{"compound": "rhombohedral Ta4CN3", "space_group": "R3m", "method": "r2SCAN", "unit cell volume (hexagonal axes, 48 atoms) [Å³]": 520.8}
{"compound": "tetragonal GaAlP2", "space_group": "P-4m2", "method": "LDA", "unit cell volume [Å³]": 159.3, "number of atoms in the cell": 8}